Simulation summary

When CuAlTeS (Cc) is calculated with r²SCAN, the largest shear thickness coupling k2 is 0.3 %, the largest clamped film e31f is 0.10 C/m² and the largest harvesting figure is 0.1 GPa.
When a tetragonal Ti₅Mn₄Ag(001) slab (No. 123) is calculated with r²SCAN, the adsorption energy of whole N2 in r2SCAN is -2.92 eV.
When tetragonal Ga₂SiSe (No. 122) is calculated with r²SCAN, the electron density of states mass is 0.66 m_e, the effective density of conduction states at 300 K is 1.3e+19 per cm³, the distance to the next conduction band is 0.00 eV, the hole mass is 0.48 m_e, the hole density of states mass is 1.8 m_e and the effective density of valence states at 300 K is 5.9e+19 per cm³.
We ran r²SCAN with HSE06 band edges on a magnesium-on-germanium antisite (MgGe) in monoclinic MgGeN₂ (No. 8) (2a (0.75, 0, 0.27)) (remark: further charges may be stable) and found that its zero phonon line (electron capture at charge -1) is 1.68 eV, its relaxation energy (electron capture at charge -1) is 0.55 eV, its mean phonon energy (electron capture at charge -1) is 62 meV, its lower bound on the Huang Rhys factor (electron capture at charge -1) is 8.8, its classical barrier to nonradiative capture (electron capture at charge -1) is 0.58 eV and its emission peak if radiative (electron capture at charge -1) is 1.13 eV.
When Ag6Si (R-3m) is calculated with r²SCAN, the density is 9.425 g/cm³, the mean distance to the nearest neighbour is 2.753 Å, the lattice constant a is 4.579 Å, the lattice constant c is 19.66 Å and the mean distance from the Ag site to its first shell of neighbours is 2.950 Å.
We ran r²SCAN on the (0001) surface of PtCuSn2 (P-3m1) (ending in half a plane of Cu over Sn) and found that its surface energy is 1.23 J/m2.
We ran r²SCAN on hexagonal MgAuIn (No. 189) and found that its formation energy is -0.40 eV/atom.
When AcScTeO6 (P312) is calculated with r²SCAN shifted to the HSE06 gap, the refractive index at 589 nm (across c) is 1.90 and the refractive index at 589 nm (along c) is 1.86.
When orthorhombic PtSi is calculated with r²SCAN, the highest mode slope is 2.4 cm-1/GPa, the highest mode Gruneisen parameter is 1.09, the least Gruneisen parameter of modes from 50 cm-1 is 1.0 and the bulk modulus is 188 GPa.
When tetragonal ZnGeN₂ (No. 122) (at 300 kelvin) is calculated with r²SCAN, the cubic forces at classical thermal displacements percent of harmonic is 14, the four phonon percent of heat carrying phonons scattering is 4 and the tunnelling percent of conductivity is 1.
When hexagonal SrLaAl (No. 194) is calculated with r²SCAN, the plasma frequency is 1.23 eV, the rms Fermi velocity is 3.04 ×10⁵ m/s, the resistivity times mean free path is 106 ×10⁻¹⁶ Ω m², the lowest plasma frequency is 1.17 eV, the highest plasma frequency is 1.36 eV and the resistivity times mean free path along best axis is 78.6 ×10⁻¹⁶ Ω m².
When tetragonal Zr₄PtNi (No. 123) is calculated with GGA-PBEsol, the volume is 18.7 Å³/atom.
When monoclinic NbRh₆Pt₂ (No. 12) is calculated with r²SCAN, the interband ε2 (0.5 eV) is 240, the interband ε2 (0.75 eV) is 131, the interband ε2 (1 eV) is 82, the interband ε2 (1.25 eV) is 63, the interband ε2 (1.5 eV) is 48 and the interband ε2 (2 eV) is 35.
We ran r²SCAN+rVV10 on orthorhombic CsGd₂CuTeS₃ (No. 63) and found that its net magnetic moment is 0.00 μB/atom.
When triclinic C₂₀H₂₀O₆ (No. 2) is calculated with r²SCAN+rVV10, the hole mass (at 15° from [1−11]) is 6.7 m_e, the hole mass (at 13° from a) is 7.6 m_e and the hole mass (at 21° from the normal to the ac plane) is 36 m_e.
When tetragonal TaNiIrGa (No. 119) is calculated with r²SCAN, the states at the Fermi level is 0.10 per eV per atom.
We ran r²SCAN on orthorhombic Y₃Ir (No. 62) and found that its states at the Fermi level per eV per atom of its element (Y 4d) is 1.03 and its states at the Fermi level per eV per atom of its element (Ir 5d) is 0.25.
We ran r²SCAN+U on monoclinic Ca₂MgNpO₆ (No. 14) and found that its volume is 12.7 Å³/atom.
When orthorhombic Ba₂MgSbAs (No. 36) is calculated with HSE, the calculated least direct gap is 1.69 eV, the calculated band gap with spin-orbit coupling is 1.24 eV and the calculated least direct gap with spin-orbit coupling is 1.56 eV.
When trigonal BaAl(PO₄)₂ (No. 164) is calculated with HSE, the calculated gap of one spin is 7.85 eV.
When monoclinic CrCu₅ (No. 12) is calculated with GGA-PBEsol, the density of states within about 0.4 eV of the Fermi level is 0.494 states/eV per atom and the largest spin moment on one atom is 2.862 μB.
When a monoclinic MnIn₂₃As₈Se₂₃Br(100) slab (No. 8) is calculated with r²SCAN+rVV10 (remark: may be polar), the surface energy is 0.58 J/m2.
We ran TASK on LiCdP (R-3m) and found that its mean electron effective mass is 0.20 m_e.
When orthorhombic EuAl₂Se₄ (No. 66) (at 300 kelvin) is calculated with r²SCAN+rVV10, the median speed (heat carriers along the worst direction) is 1.5 km/s and the median lifetime (heat carriers along the worst direction) is 13 ps.
When Ca2VO4 (P21/c) is calculated with r²SCAN+U, the field gradient Vzz (V) is -6.31 ×10²¹ V/m², the field gradient's asymmetry (V) is 0.99, the quadrupole coupling size (V) is 7.94 MHz and the highest NQR line (V) is 1.52 MHz.
We ran AM05 on orthorhombic KLi₂Sb (No. 59) and found that its shear modulus (Hill average) is 11.13 GPa, its Young's modulus (Hill average) is 27.24 GPa, its highest zone-centre vibration of the computed cell is 393.0 cm⁻¹, its Poisson's ratio (Hill average) is 0.224, its longitudinal speed of sound in a polycrystal is 3.448 km/s and its transverse speed of sound in a polycrystal is 2.056 km/s.
When Al substituting for In in Sr5InGe2 (Fmmm) (1 in 4) is calculated with r²SCAN, the density of states within about 0.4 eV of the Fermi level is 0.720 states/eV per atom.
We ran r²SCAN on tetragonal Mn₂Ni₉Bi (No. 123) and found that its nearest neighbours (Ni–Ni) is 2.48 Å, its nearest neighbours (Mn–Ni) is 2.49 Å and its nearest neighbours (Ni–Bi) is 2.58 Å.
When B2 YAu is calculated with r²SCAN, the plasma energy is 5.5 eV, the root mean square Fermi speed is 0.73 ×10⁶ m/s, the states of both spins at Fermi level is 0.51 per eV per atom, the electron phonon coupling lambda is 0.60, the transport electron phonon coupling is 0.76 and the phonon energy below which half of the transport coupling lies is 4.8 meV.
When a silicon-on-zinc antisite (SiZn) in wurtzite-stannite Cu₂ZnSiS₄ is calculated with r²SCAN with HSE06 band edges, the transition level above valence band (+2/+1) is 0.91 eV, the transition level below conduction band (+2/+1) is 1.76 eV, the transition level above valence band (+1/0) is 1.09 eV, the transition level below conduction band (+1/0) is 1.57 eV, the transition level above valence band (0/-1) is 2.29 eV and the transition level below conduction band (0/-1) is 0.38 eV.
When CuPtRhS4 (Imma) is calculated with r²SCAN shifted to the HSE06 gap, the calculated onset above band gap is 0.32 eV, the onset of direct absorption at 10 per μm is 1.77 eV, the direct absorption at 589 nm is 17 per μm and the efficiency of an ideal solar cell 0.5 μm thick by direct absorption is 23.3 %.
We ran HSE on InNbOCl4 (C2) and found that its calculated band gap is 1.80 eV.